Compound & Space group & System & Theory & Remark & Result \\
\hline
WRhPtNi(100) slab & I-4m2 & 3.8 Å film & vdW-DF & doubtful: it includes the strain energy of another functional's geometry & surface energy 2.4 J/m2 \\
MgTiCu2 & P4/mmm & - & DFT (r2SCAN) & - & mean Bader basin volume (Mg) 6.0 Å³; mean Bader basin volume (Ti) 10.8 Å³; mean Bader basin volume (Cu) 21.3 Å³ \\
MgTiCuZn & F-43m & - & DFT (r2SCAN) & - & nearest neighbours (Mg–Cu) 2.69 Å; nearest neighbours (Mg–Zn) 2.69 Å; nearest neighbours (Ti–Cu) 2.69 Å \\
CaFeP$_{2}$O$_{7}$ & P-1 & - & r²SCAN+U & - & elastic constant (C11) 209 GPa; elastic constant (C12) 52.7 GPa; elastic constant (C13) 41.9 GPa; elastic constant (C22) 161 GPa; elastic constant (C23) 63.9 GPa; elastic constant (C33) 99.7 GPa \\
SrBiFeTiO$_{6}$ & R3 & - & r²SCAN+U & - & isochoric specific heat at 298 K 0.404 J/(g K) \\
Y$_{2}$HgTe$_{4}$ & Fd-3m & - & r²SCAN+rVV10 & - & formation energy -1.2 eV/atom \\
MgHf5TiNbCo7Sb8 & R3m & - & DFT (r2SCAN) & - & volume 19 Å³/atom \\
Ti$_{6}$CuP$_{2}$ & P-62m & - & DFT (r2SCAN) & - & plasma frequency 3.00 eV; rms Fermi velocity 2.71 ×10⁵ m/s; resistivity times mean free path 15.2 ×10⁻¹⁶ Ω m²; lowest plasma frequency 1.92 eV; highest plasma frequency 4.42 eV; resistivity times mean free path along best axis 7.03 ×10⁻¹⁶ Ω m² \\
y-YPS & - & interstitial C atom & r²SCAN, against HSE06's band edges & - & defect's donor level, below the conduction-band bottom 3.90 eV; defect's acceptor level, above the valence-band top 4.43 eV; defect's deepest level, from the nearer band edge 3.17 eV \\
Ti$_{2}$CuAl$_{3}$ & R-3m & - & SCAN+rVV10 & - & density of states within about 0.4 eV of the Fermi level 0.494 states/eV per atom; spin polarisation near the Fermi level -26.89 %; largest spin moment on one atom 0.761 μB \\
CrHfTe4 & P2/m & - & r²SCAN + spin-orbit coupling & - & spin magnetisation 0.18 T \\
Y2Mn3Ge5 & Ibam & - & DFT (r2SCAN) & - & states at the Fermi level 0.47 per eV per atom \\
Pm$_{3}$TmS$_{6}$ & R-3 & - & r²SCAN+rVV10 & - & hole mass (in the ab plane) 1.2 m_e; hole mass (along c) 2.6 m_e \\
Gd6WO12 & R-3 & at 300 K & DFT (r2SCAN) & - & frequency below which heat is carried (50%) 49 cm-1; frequency below which heat is carried (90%) 135 cm-1 \\
HgGe$_{2}$O$_{5}$ & C2/c & - & hybrid DFT (HSE06) & - & theoretical least direct gap 2.97 eV; theoretical band gap with spin-orbit coupling 2.57 eV \\
V$_{5}$Mo$_{4}$Mn & P4/mmm & - & DFT (r2SCAN) & metallic, and in good metals electrons carry most of the heat & bulk over shear modulus 2.53; longitudinal sound speed 5.94 km/s; transverse sound speed 3.02 km/s; mean sound speed 3.39 km/s; Debye temperature 417 K; minimum lattice thermal conductivity 1.1 W/(m K) \\
Zn2SiO4 & Imma & - & HISS & - & lowest optical phonon at the zone centre (negative if imaginary) 105.2 cm⁻¹ \\
langasite-type Ba$_{3}$Fe$_{3}$NbSi$_{2}$O$_{14}$ & - & - & r²SCAN+U & - & shear modulus 39 GPa; Young's modulus 103 GPa \\
ScWN3 & P21/m & - & DFT (r2SCAN) & - & electron effective mass 0.54 m_e \\
CdTe(001)–ZrZn$_{2}$ interface & - & - & DFT (r2SCAN) & - & interface energy 0.36 J/m² \\
BaMg4Ge2 & P42/mnm & - & DFT (r2SCAN) & - & mean Bader basin volume (Ba) 28.1 Å³; mean Bader basin volume (Mg) 11.7 Å³; mean Bader basin volume (Ge) 47.4 Å³ \\
GdScCu$_{2}$O$_{2}$Te$_{2}$ & P4mm & - & hybrid DFT (HSE06) & doubtful & hole mass (harmonic mean over directions) 0.440 m_e \\
B19 TiNi & Pmma & - & DFT (LDA) & - & density of states within about 0.2 eV of the Fermi level 1.052 states/eV per atom; mean Fermi velocity 2.747 10⁵ m/s \\
Hf2N2S & Immm & N on S's site & r²SCAN with HSE06 band edges & - & unpaired electrons (charge 0) 1; unpaired electrons (charge -1) 0.00 \\
Sr$_{2}$RhPuO$_{6}$ & P2$_{1}$/c & - & r²SCAN+U & - & sizes of spin moments (with spin-orbit coupling, Pu) 2.68 μB; net spin moment (with spin-orbit coupling) 2.86 μB per formula unit \\
Nb$_{2}$CP MAX phase & - & - & DFT (r2SCAN) & - & rms displacement along one axis at 0 K (Nb) 0.032 Å; rms displacement along one axis at 0 K (C) 0.052 Å; rms displacement along one axis at 0 K (P) 0.042 Å \\
CuAlTeS & Cc & at 600 K & DFT (r2SCAN) & - & lattice thermal conductivity (a) 3.0 W/(m K); lattice thermal conductivity (b) 2.8 W/(m K); lattice thermal conductivity (c) 3.5 W/(m K) \\
La$_{2}$Rh$_{2}$Sn & Immm & - & DFT (r2SCAN) & - & interband ε2 (0.5 eV) 56; interband ε2 (0.75 eV) 32; interband ε2 (1 eV) 24; interband ε2 (1.25 eV) 22; interband ε2 (1.5 eV) 18; interband ε2 (2 eV) 18 \\
SrAgSbTe3 & P21/m & - & r²SCAN+rVV10 & - & field gradient Vzz (Sb) -6.08 ×10²¹ V/m²; field gradient's asymmetry (Sb) 0.12; quadrupole coupling size (Sb) 79.8 MHz; highest NQR line (Sb) 23.9 MHz \\
Mg$_{2}$Pt$_{3}$Ga$_{2}$ & R-3m & - & DFT (r2SCAN) & - & electrons per atom (filled shells, Pt 5d) 9.1; band centre from the Fermi level (filled shells, Pt 5d) -3.70 eV; electrons per atom (filled shells, Ga 4s) 1.3; band centre from the Fermi level (filled shells, Ga 4s) -7.30 eV; electrons per atom (filled shells, Ga 4p) 2.5; band centre from the Fermi level (filled shells, Ga 4p) -4.02 eV \\
copper germanium telluride & Imm2 & neutral vacant Ge site, Ge-rich & r²SCAN+rVV10 & - & unrelaxed formation energy 1.18 eV; change of net moment 0.0 μB \\
C$_{20}$H$_{32}$Cl$_{2}$CuN$_{4}$O$_{12}$ & P-1 & - & r²SCAN+rVV10 & - & formation energy -0.4 eV/atom \\